Calculated properties

Task: estimate the DFT-r2SCAN result for Hf₃N₂ (R3̄c).
Answer: ⟨ε2^inter⟩ (800–2500 nm) 32

Q: What does DFT-r2SCAN give for MgHf₂In₃ (Cmmm)?
A: The ⟨ε2^inter⟩ (800–2500 nm) is 24.

Task: estimate the DFT-r2SCAN result for Y2CoGe3 (Cm).
Answer: ⟨ε2^inter⟩ (800–2500 nm) 36

Task: estimate the DFT-r2SCAN result for DyNi₂P₂ (I4/mmm).
Answer: ⟨ε2^inter⟩ (800–2500 nm) 26

Q: What does DFT-r2SCAN give for ScHfRuZn (P4mm)?
A: The ⟨ε2^inter⟩ (800–2500 nm) is 15.

Task: estimate the r²SCAN+rVV10 result for BaLa₅Se₆ (C2/m).
Answer: ⟨ε2^inter⟩ (800–2500 nm) 2.9

Q: What does DFT-r2SCAN give for Nb₂Ni₉Ga (P4/mmm)?
A: The ⟨ε2^inter⟩ (800–2500 nm) is 46.

Q: What does DFT-r2SCAN give for Pd₃Au₂Zn (Cmmm)?
A: The ⟨ε2^inter⟩ (800–2500 nm) is 26.

Q: What does DFT-r2SCAN give for Sm₂CdGe₂ (P4/mbm)?
A: The ⟨ε2^inter⟩ (800–2500 nm) is 19.

Q: What does DFT-r2SCAN give for La₂Nb₃Si₄ (P2₁/c)?
A: The ⟨ε2^inter⟩ (800–2500 nm) is 34.

Task: estimate the DFT-r2SCAN result for Pd₆AuAl (P4/mmm).
Answer: ⟨ε2^inter⟩ (800–2500 nm) 37

Task: estimate the DFT-r2SCAN result for Ac₂RhSi₃ (Fmmm).
Answer: ⟨ε2^inter⟩ (800–2500 nm) 25

Task: estimate the DFT-r2SCAN result for LaScRu (P4/nmm).
Answer: ⟨ε2^inter⟩ (800–2500 nm) 28

Task: estimate the DFT-r2SCAN result for Mn3C (Cmcm).
Answer: ⟨ε2^inter⟩ (800–2500 nm) 29

Task: estimate the DFT-r2SCAN result for CaTiNi₂ (P4/mmm).
Answer: ⟨ε2^inter⟩ (800–2500 nm) 37

Task: estimate the DFT-r2SCAN result for Ag₅Au₆Ga (Cmmm).
Answer: ⟨ε2^inter⟩ (800–2500 nm) 36

Q: What does DFT-r2SCAN give for CaPt3AuB (P6/mmm)?
A: The ⟨ε2^inter⟩ (800–2500 nm) is 32.

Q: What does DFT-r2SCAN give for NbNi4Al3 (R-3m)?
A: The ⟨ε2^inter⟩ (800–2500 nm) is 31.

Task: estimate the DFT-r2SCAN result for Pd7GeAs2 (I4/mmm).
Answer: ⟨ε2^inter⟩ (800–2500 nm) 48

Q: What does DFT-r2SCAN give for Hf3Zr3ZnBi2 (P-62m)?
A: The ⟨ε2^inter⟩ (800–2500 nm) is 27.

Q: What does DFT-r2SCAN give for ordered ZrTiGe₀.₅Si₀.₅ (P4mm)?
A: The ⟨ε2^inter⟩ (800–2500 nm) is 27.

Task: estimate the r²SCAN+rVV10 result for SnBiAs (C2/m).
Answer: ⟨ε2^inter⟩ (800–2500 nm) 28

Q: What does DFT-r2SCAN give for Ta₃ZnC₂ (P6₃/mmc)?
A: The ⟨ε2^inter⟩ (800–2500 nm) is 33.

Task: estimate the DFT-r2SCAN result for YPtSn₂ (P4/nmm).
Answer: ⟨ε2^inter⟩ (800–2500 nm) 17